First-principles data

Calculations on Sr3In2O5Se [P4/mmm, #123] with r2SCAN meta-GGA yield a cell volume V of 191.8 Å³, a number of formula units Z of 1 and a volume per atom of 17.43 Å³.
With r2SCAN meta-GGA, we obtain for YNi4Ga2Al [R-3m] a cell volume V (hexagonal axes, 24 atoms) of 340.8 Å³.